Calculated properties

At the r2SCAN meta-GGA level, Gd2O2(CN2) in P-3m1 shows a Curie Weiss temperature of -24 K.

At the r2SCAN meta-GGA level, the Sc-Mg-Ga compound Sc<sub>4</sub>Mg<sub>3</sub>Ga in P4/mmm, No. 123 shows a Curie Weiss temperature of 46 K.

At the r2SCAN+U level, NH4VBP2O8(OH) in P21/c shows a Curie Weiss temperature of -4.8 K.

At the r2SCAN+U level, Sr<sub>3</sub>ZrV<sub>2</sub>O<sub>9</sub> (strontium zirconium vanadium oxide) in C2, No. 5 shows a Curie Weiss temperature of 27 K.

According to r2SCAN meta-GGA, SrGd<sub>2</sub>F<sub>8</sub> (strontium gadolinium fluoride) in C2/m, No. 12 has a Curie Weiss temperature of -1.6 K.

According to r2SCAN+U, FeO<sub>8</sub>P<sub>2</sub>Rb<sub>3</sub> in C2/m, No. 12 has a Curie Weiss temperature of -40 K.

According to r2SCAN meta-GGA, Sc9HfAl2 in P4/mmm has a Curie Weiss temperature of 218 K.

At the r2SCAN meta-GGA level, TiV2Sb in P42/mmc (remark: With all its spins parallel, the crystal lies 40 meV per spin above this order in r2SCAN, which is far less than in the model. So its spins don't follow the model, and none of these values can be relied on) shows a Curie Weiss temperature of -1100 K.